formula & space group & method & volume of the conventional unit cell (12 atoms) [Å³] \\
\hline
Mg3 S1 Te2 & Immm & GGA-PBEsol & 274.8 \\